Crystal  Space group  Theory  Remark  Result
HfZr3S8  R-3m  r²SCAN+rVV10  -  energy above hull 8 meV/atom; cohesive energy 5.89 eV/atom; density 4.21 g/cm³; formation energy with spin-orbit coupling -1.790 eV/atom
orthorhombic NiNbFr2S4  Fddd, #70  r²SCAN+rVV10  -  energy above hull 7 meV/atom; density 4.86 g/cm³; formation energy with spin-orbit coupling -1.230 eV/atom
trigonal Rb3NpP2O8  P-3m1, #164  r²SCAN+U  -  energy above hull 3 meV/atom; density 4.72 g/cm³
tetragonal Pt4Ti3As4  I-42m, #121  r2SCAN  -  energy above hull 46 meV/atom; cohesive energy 5.22 eV/atom; density 9.77 g/cm³; formation energy with spin-orbit coupling -0.824 eV/atom
rhombohedral HfAc2P2N6  R-3m, #166  r2SCAN  -  energy above hull 0.0 meV/atom; cohesive energy 5.91 eV/atom; density 8.41 g/cm³; formation energy with spin-orbit coupling -1.459 eV/atom
CaTe2  Pa-3  r²SCAN+rVV10  -  energy above hull 86 meV/atom; cohesive energy 3.61 eV/atom; density 4.61 g/cm³; formation energy with spin-orbit coupling -1.192 eV/atom
C14H14CoN2O4  P-1  r²SCAN+rVV10  -  energy above hull 165 meV/atom; cohesive energy 5.05 eV/atom; density 1.68 g/cm³
orthorhombic ZrAg2BaS4  I222, #23  r²SCAN+rVV10  -  energy above hull 71 meV/atom; cohesive energy 4.68 eV/atom; density 4.81 g/cm³
triclinic C9H8O4  P-1, #2  r²SCAN+rVV10  -  energy above hull 311 meV/atom; cohesive energy 5.04 eV/atom; density 1.51 g/cm³
monoclinic ZrK2Br2Cl4  C2/m, #12  r²SCAN+rVV10  -  energy above hull 7 meV/atom; cohesive energy 3.92 eV/atom; density 2.99 g/cm³
monoclinic CrCaAs2O7  P21/c, #14  r²SCAN+U  -  energy above hull 113 meV/atom; density 3.97 g/cm³
monoclinic CoSmB5O10  P21/c, #14  r²SCAN+U  4f levels left out  energy above hull 0.0 meV/atom; density 4.56 g/cm³; net moment without 4f moments 3 μB per formula unit
Li3Cr2TiSe6  C2/m  r2SCAN  -  energy above hull 30 meV/atom; cohesive energy 3.82 eV/atom; density 4.75 g/cm³
orthorhombic SrB2O4  Cccm, #66  r2SCAN  -  energy above hull 97 meV/atom; cohesive energy 6.47 eV/atom; density 3.83 g/cm³
PbCd2MnO6  P21/c  r²SCAN+U  -  energy above hull 67 meV/atom; density 8.22 g/cm³; formation energy with spin-orbit coupling -1.368 eV/atom
monoclinic PaKRb2Se4  P2/m, #10  r²SCAN+rVV10  -  energy above hull 27 meV/atom; cohesive energy 4.10 eV/atom; density 4.71 g/cm³; formation energy with spin-orbit coupling -1.578 eV/atom
monoclinic CuAg2Na2Cl6  C2/m, #12  r2SCAN  -  energy above hull 32 meV/atom; cohesive energy 2.95 eV/atom; density 3.65 g/cm³
monoclinic Ce3AsS5Cl2  Cc, #9  r2SCAN  -  energy above hull 0.0 meV/atom; cohesive energy 4.93 eV/atom; density 4.46 g/cm³
NASICON-type AgHf2P3O12  -  r2SCAN  -  energy above hull 0.0 meV/atom; cohesive energy 6.11 eV/atom; density 4.87 g/cm³; formation energy with spin-orbit coupling -2.778 eV/atom
Ag2CuPt2O6  C2/m  r2SCAN  -  energy above hull 28 meV/atom; cohesive energy 3.97 eV/atom; density 8.25 g/cm³; formation energy with spin-orbit coupling -0.526 eV/atom
orthorhombic ScRaF5  Cmcm, #63  r2SCAN  -  energy above hull 7 meV/atom; cohesive energy 5.60 eV/atom; density 6.07 g/cm³; formation energy with spin-orbit coupling -4.187 eV/atom
Cu2Co3O8  P-1  r²SCAN+U  One compound that might be among its lowest competing phases, Cu5Co19O32 (structure by analogy, space group R3m, with 56 atoms in its primitive cell), went uncalculated, so the energy above the hull may be too low  energy above hull 79 meV/atom
Rb2BaZn2O4  C2/m  r2SCAN  -  energy above hull 41 meV/atom; cohesive energy 3.74 eV/atom; density 4.86 g/cm³
AmZr2F11  Ibam  r2SCAN  -  energy above hull 14 meV/atom; cohesive energy 5.69 eV/atom; density 4.90 g/cm³; formation energy with spin-orbit coupling -4.035 eV/atom